Simulation summary

F-43m ErNiSb(110) on F-43m GaAs(110) by r2SCAN+rVV10 => ideal work of separation 1.39 J m⁻², minimum distance across the interface d_min 2.39 Å, dipole potential step across the interface -0.860 eV
Fm-3m NdS(100) on Pmmn Cu3Al(001) by r2SCAN+rVV10 => ideal work of separation 1.89 J m⁻², minimum distance across the interface d_min 2.37 Å, Φ(NdS) − Φ(Cu₃Al) -2.46 eV
orthorhombic Pd₃Te₂(010) on top of B1 KF(100) by r2SCAN+rVV10 (remark: this method failed a lab check: work of separation) => ideal work of separation 0.35 J m⁻²
rhombohedral MoS₂(0001) on top of orthorhombic LaFeO₃(110) by r2SCAN+rVV10 => ideal work of separation 0.39 J m⁻², minimum distance across the interface d_min 3.05 Å, dipole potential step across the interface 0.17 eV
hexagonal MoP(0001) on top of FeB-type ZrGe(110) by r2SCAN+rVV10 => ideal work of separation 3.59 J m⁻², minimum distance across the interface d_min 2.51 Å, Φ(MoP) − Φ(ZrGe) 0.55 eV
rhombohedral MoS₂(0001) on top of tetragonal ZnSnAs₂(110) by r2SCAN+rVV10 => ideal work of separation 0.26 J m⁻², minimum distance across the interface d_min 3.21 Å, dipole potential step across the interface 0.13 eV
I4/mcm Hf2Si(001) on Fm-3m TiN(100) by r2SCAN+rVV10 => ideal work of separation 3.36 J m⁻², minimum distance across the interface d_min 2.21 Å, Φ(Hf₂Si) − Φ(TiN) 1.40 eV
monoclinic VS₄(111̄) on top of cubic CdTe(111)B by r2SCAN+rVV10 => ideal work of separation 0.267 J m⁻², minimum distance across the interface d_min 2.66 Å, dipole potential step across the interface -0.891 eV
K(110) on CrB-structured VB(111) by r2SCAN+rVV10 => ideal work of separation 1.19 J m⁻², metal–substrate work of adhesion W_a (not exceeding 2σ_metal) 0.26 J m⁻², contact angle 0 degrees, interfacial separation 2.44 Å
fcc Ni(100) on top of cubic SrTiO₃(100) by r2SCAN+rVV10 (remark: this method failed a lab check: work of separation) => ideal work of separation 2.23 J m⁻²
trigonal La₂O₂S(0001) on top of orthorhombic Au₂O₃(010) by r2SCAN+rVV10 => ideal work of separation 1.69 J m⁻², minimum distance across the interface d_min 2.01 Å, dipole potential step across the interface -1.57 eV
Fm-3m TiC(100) on Pn-3m SiC2N4(100) by r2SCAN+rVV10 (remark: this method failed a lab check: work of separation) => ideal work of separation 1.18 J m⁻²
orthorhombic OsAs₂(010) on top of tetragonal CuInS₂(101), lattice match 2 by r2SCAN+rVV10 => ideal work of separation 0.958 J m⁻², minimum distance across the interface d_min 2.41 Å, dipole potential step across the interface -0.290 eV
face-centered cubic Pt(111) on top of hexagonal WC(112̄0), lattice match 4 by r2SCAN+rVV10 => ideal work of separation 4.85 J m⁻², minimum distance across the interface d_min 2.02 Å, Φ(Pt) − Φ(WC) 1.06 eV
orthorhombic perovskite BaTiO₃(010) on top of monoclinic Bi₂In₄S₉(001) by r2SCAN+rVV10 => ideal work of separation 1.04 J m⁻², minimum distance across the interface d_min 2.19 Å, dipole potential step across the interface -1.18 eV
hexagonal MnSb(101̄0) on top of rhombohedral BaTiO₃(112̄0) by r2SCAN+rVV10 (remark: this method failed a lab check: work of separation) => ideal work of separation 0.56 J m⁻²
orthorhombic Ba₃P₄(010) on top of orthorhombic InGaN₂(100) [wurtzite (11-20)], lattice match 2 by r2SCAN+rVV10 => ideal work of separation 0.981 J m⁻², minimum distance across the interface d_min 2.55 Å, dipole potential step across the interface -1.08 eV
cubic SrS(100) on top of trigonal BaMg₂Bi₂(0001) by r2SCAN+rVV10 => ideal work of separation 0.777 J m⁻², minimum distance across the interface d_min 2.58 Å, dipole potential step across the interface -1.29 eV
Sn(100) on Fe2P-structured Pd₂Si(112̄1) by r2SCAN+rVV10 => ideal work of separation 1.72 J m⁻², metal–substrate work of adhesion W_a (not exceeding 2σ_metal) 1.19 J m⁻², contact angle 0 degrees, interfacial separation 2.12 Å
tetragonal BaO₂(110) on top of monoclinic HfO₂(101̄) by r2SCAN+rVV10 => ideal work of separation 1.23 J m⁻², minimum distance across the interface d_min 2.12 Å, dipole potential step across the interface -1.72 eV
cubic PbS(110) on top of trigonal SiO₂(011̄1) by r2SCAN+rVV10 => ideal work of separation 0.330 J m⁻², minimum distance across the interface d_min 2.09 Å, dipole potential step across the interface -0.635 eV
rhombohedral Ti₅Al₂C₃(0001) on top of cubic SiGe(110) by r2SCAN+rVV10 (remark: this method failed a lab check: work of separation) => ideal work of separation 3.87 J m⁻²
face-centered cubic Al(100) on top of orthorhombic MoP₂(010) by r2SCAN+rVV10 => ideal work of separation 1.60 J m⁻², minimum distance across the interface d_min 2.36 Å, Φ(Al) − Φ(MoP₂) -0.635 eV
tetragonal HfSiS(001) on top of cubic InP(110) by r2SCAN+rVV10 (remark: this method failed a lab check: work of separation) => ideal work of separation 0.30 J m⁻²